NbNiZn [P63/mmc] by r²SCAN -> unscreened Drude plasma energy 4.73 eV, lowest principal unscreened plasma frequency 2.82 eV, position of the lowest plasmon resonance 16.94 eV, localized surface plasmon resonance quality factor −ε_1/ε_2 at 633 nm 0.12, solar absorptance of an opaque sample 37 %, visible light transmittance of a 10 nm film 14 %
CaMgGe2O6 [#15] by HSE06 -> calculated direct gap E_g^dir 5.30 eV, calculated band gap including spin-orbit coupling 5.17 eV